DFT results

We ran HSE06 hybrid DFT on Mo₃Zn₃N (molybdenum zinc nitride) (Fd3̄m, cubic) and found that its phonon MFP at 50% of cumulative κL at room temperature from the HSE06 Boltzmann transport equation is 46.6 nm and its HSE06-BTE ratio of four-phonon to total scattering for heat-conducting modes at room temperature is 4.9 %.